| Crystal | Symmetry | Functional | Result |
|---|---|---|---|
| orthorhombic cadmium tin nitride | - | DFT-r2SCAN | ρ 6.89 g cm⁻³; energy relative to the most stable decomposition products 117 meV atom⁻¹; crystal binding energy relative to isolated atoms 3.37 eV per atom |
| orthorhombic LaCoHf2N4 | Cmcm | DFT-r2SCAN | ρ 10.07 g cm⁻³; energy relative to the most stable decomposition products 41 meV atom⁻¹; crystal binding energy relative to isolated atoms 6.58 eV per atom; density of states at the Fermi level 0.23 per eV per atom |
| tetragonal Sc5GaS4 | I4/m | DFT-r2SCAN | ρ 3.82 g cm⁻³; energy relative to the most stable decomposition products 17 meV atom⁻¹; crystal binding energy relative to isolated atoms 5.31 eV per atom |
| chalcopyrite silver aluminum ditelluride | - | DFT-r2SCAN | ρ 5.27 g cm⁻³; energy relative to the most stable decomposition products -49 meV atom⁻¹; crystal binding energy relative to isolated atoms 3.19 eV per atom |
| orthorhombic La2Co5B4 | Fmmm | DFT-r2SCAN | ρ 7.73 g cm⁻³ |
| tetragonal Nb5Bi | P4_2/mmc | DFT-r2SCAN | ρ 9.81 g cm⁻³; energy relative to the most stable decomposition products -15 meV atom⁻¹; crystal binding energy relative to isolated atoms 5.79 eV per atom; density of states at the Fermi level 0.67 per eV per atom |
| CsNaZnTe2 | C2/c | r²SCAN+rVV10 | ρ 4.41 g cm⁻³; energy relative to the most stable decomposition products 23 meV atom⁻¹; crystal binding energy relative to isolated atoms 2.68 eV per atom |
| ZnGaAlAs2S | P3m1 | DFT-r2SCAN | ρ 4.36 g cm⁻³; energy relative to the most stable decomposition products 33 meV atom⁻¹; crystal binding energy relative to isolated atoms 3.42 eV per atom |